Computed values

According to r²SCAN, NaFeVSe3 (space group P21/m) has an E_hull of 19 meV/atom, a cohesive energy of the solid of 3.90 eV per atom, a density of states at the Fermi energy of 0.17 per eV per atom, a Sommerfeld constant without mass enhancement of 2.34 mJ/(mol K²) and a ρ of 4.85 g cm⁻³. According to r²SCAN, Ti3Ru2Pd (space group P4/mmm) has an E_hull of 48 meV/atom, a cohesive energy of the solid of 5.82 eV per atom, a density of states at the Fermi energy of 0.89 per eV per atom, a Sommerfeld constant without mass enhancement of 12.54 mJ/(mol K²) and a ρ of 8.45 g cm⁻³. According to r²SCAN, LaMg9Ni3 (space group C2/m) has an E_hull of 63 meV/atom, a cohesive energy of the solid of 2.63 eV per atom, a density of states at the Fermi energy of 0.52 per eV per atom, a Sommerfeld constant without mass enhancement of 16.0 mJ/(mol K²) and a ρ of 3.52 g cm⁻³. According to r²SCAN, Ca3Ni6Zn2 (space group Im-3m) has an E_hull of 30 meV/atom, a cohesive energy of the solid of 3.55 eV per atom, a density of states at the Fermi energy of 0.72 per eV per atom, a Sommerfeld constant without mass enhancement of 18.7 mJ/(mol K²) and a ρ of 5.79 g cm⁻³. According to r²SCAN, Sr3PtIn3Ge2 (space group P-62m) has an E_hull of 39 meV/atom, a cohesive energy of the solid of 3.60 eV per atom, a density of states at the Fermi energy of 0.34 per eV per atom, a Sommerfeld constant without mass enhancement of 7.20 mJ/(mol K²), a ρ of 6.91 g cm⁻³ and a SOC-corrected formation energy of -0.709 eV per atom. According to r²SCAN, ScRuPdAl (space group F-43m) has an E_hull of 48 meV/atom, a cohesive energy of the solid of 5.36 eV per atom, a density of states at the Fermi energy of 0.18 per eV per atom, a Sommerfeld constant without mass enhancement of 1.68 mJ/(mol K²) and a ρ of 7.67 g cm⁻³. At the r²SCAN level, BaMg2ZnIn (space group I4mm) shows an E_hull of 40 meV/atom, a cohesive energy of the solid of 2.14 eV per atom, a density of states at the Fermi energy of 0.61 per eV per atom, a Sommerfeld constant without mass enhancement of 7.20 mJ/(mol K²) and a ρ of 4.34 g cm⁻³. At the r²SCAN level, LaAg8Zn4 (space group I4/mmm) shows an E_hull of 0.0 meV/atom, a cohesive energy of the solid of 2.68 eV per atom, a density of states at the Fermi energy of 0.36 per eV per atom, a Sommerfeld constant without mass enhancement of 11.0 mJ/(mol K²) and a ρ of 9.10 g cm⁻³.